Simulation summary

When a neutral Bi-site vacancy in RhBiSe (P213) (Bi-rich) is calculated with r²SCAN, the defect formation energy (no ionic relaxation) is 3.53 eV and the Δμ_tot is 1 μB.

We ran r²SCAN on a neutral Mn-site vacancy in full-Heusler SnMnRh2 (Mn-rich) and found that its defect formation energy (no ionic relaxation) is 1.64 eV and its Δμ_tot is -6.7 μB.

When a neutral Ga-site vacancy in GaBiTeO6 (P312) (Ga-rich) is calculated with r²SCAN, the defect formation energy (no ionic relaxation) is 10.39 eV and the Δμ_tot is 1 μB.

When a neutral P-site vacancy in nickel phosphorus trisulfide (NiPS3) (C2/m) (P-rich) is calculated with r²SCAN+rVV10, the defect formation energy (no ionic relaxation) is 5.76 eV and the Δμ_tot is 3 μB.